Simulation summary

[DFT-PBEsol] RbClF2 (space group R-3m): unit cell volume (hexagonal axes) = 311.0 Å³, number of formula units Z = 3
[SevenNet-0 (machine-learned potential)] rhombohedral BaTiO3 (space group R3m): unit cell volume (hexagonal axes, Z = 3) = 203.1 Å³
[SevenNet-l3i5 (machine-learned potential)] rubidium sodium lithium telluride (Rb2NaLiTe2) (space group #115): unit cell volume = 216.0 Å³, number of atoms in the cell = 6, volume per atom = 36.00 Å³
[PET-OMat-S (machine-learned potential)] intermetallic VCo3 (space group #194): unit cell volume (24 atoms) = 261.1 Å³
[PET-MAD-S 1.6 (machine-learned potential)] Mg2GaSn (space group I4/mmm): unit cell volume (8 atoms) = 166.2 Å³
[PBEsol+U] lead zirconium titanium oxide (Pb3ZrTi2O9) (space group #65): unit cell volume (Z = 2) = 389.6 Å³
[DFT-PBEsol] NaAu3TiTe4 (space group P-43m): unit cell volume = 264.3 Å³, number of formula units Z = 1
[DFT-PBEsol] intermetallic W3Cr (space group #225): unit cell volume = 234.4 Å³, number of atoms in the cell = 16
[DFT-PBEsol] Hg2Ge2Sb3P (space group C2): unit cell volume = 456.1 Å³, number of formula units Z = 2, volume per atom = 28.51 Å³
[DFT-PBEsol] KAgGe2H6 (space group #6): unit cell volume = 170.6 Å³, number of atoms in the cell = 10, volume per atom = 17.06 Å³
[DFT-PBEsol] copper indium antimonide (CuIn6Sb2) (space group #189): unit cell volume (9 atoms) = 219.7 Å³
[DFT-PBE] lead tin antimonide (PbSnSb2) (space group #187): unit cell volume (4 atoms) = 153.3 Å³
[DFT (LDA)] lead(II) selenide (PbSe) (space group #63): unit cell volume = 212.4 Å³, number of formula units Z = 4
[r2SCAN+D4] Y8Rh5O8(OH)4Se4S4 (space group #10): unit cell volume = 534.6 Å³, number of formula units Z = 1
[DFT (r2SCAN)] La2Co3 (space group P-3m1): unit cell volume (Z = 1) = 117.2 Å³
[DFT (r2SCAN)] intermetallic Ta6W5Ru (space group #71): unit cell volume = 398.4 Å³, number of atoms in the cell = 24, volume per atom = 16.60 Å³
[SevenNet-0+D3(BJ) (machine-learned potential)] thenardite-type silver sulphate: unit cell volume = 772.1 Å³, number of atoms in the cell = 56
[optB88-vdW] intermetallic V10InGa (space group #12): unit cell volume = 340.1 Å³, number of formula units Z = 2, volume per atom = 14.17 Å³
[DFT-PBEsol] barium disilicide (BaSi2) (space group #191): unit cell volume (Z = 1) = 73.03 Å³, volume per atom = 24.34 Å³
[DFT (r2SCAN)] Hf5ZrC3O2 (space group #1): unit cell volume = 146.1 Å³, number of formula units Z = 1, volume per atom = 13.28 Å³
[SevenNet-l3i5 (machine-learned potential)] V4CN3 (space group #156): unit cell volume = 87.84 Å³, number of formula units Z = 1
[hybrid DFT (HSE06)] RbKTa2Te2O12 (space group P312): unit cell volume = 298.3 Å³, number of formula units Z = 1
[DFT (r2SCAN)] zirconium tin oxide (ZrSn2O6) (space group #60): unit cell volume = 436.0 Å³, number of atoms in the cell = 36, volume per atom = 12.11 Å³
[DFT (r2SCAN)] BaNa2GeSSe3 (space group P1): unit cell volume (16 atoms) = 417.9 Å³
[r2SCAN+rVV10] potassium sodium selenide (KNaSe2) (space group #194): unit cell volume = 237.8 Å³, number of formula units Z = 2
[r2SCAN+U] Pb5Ti5O14 (space group P1): unit cell volume (Z = 1) = 336.0 Å³, volume per atom = 14.00 Å³
[RPBE] scandium calcium bismuth oxide (ScCa2BiO6) (space group #123): unit cell volume (Z = 1) = 148.1 Å³, volume per atom = 14.81 Å³
[DFT (r2SCAN)] AgAuSiSe3 (space group #9): unit cell volume = 599.0 Å³, number of atoms in the cell = 24
[DFT (r2SCAN)] Ca3Bi2Ge3O12 (space group #230): unit cell volume (160 atoms) = 2186 Å³
[DFT (r2SCAN)] strontium lutetium oxide (SrLu2O4) (space group #10): unit cell volume = 112.7 Å³, number of formula units Z = 1
[DFT (r2SCAN)] Ba2AcBiO6 (space group Pc): unit cell volume = 357.0 Å³, number of formula units Z = 2
[DFT-PBEsol] Nb2IrAl3 (space group P63/mmc): unit cell volume (Z = 2) = 183.1 Å³, volume per atom = 15.26 Å³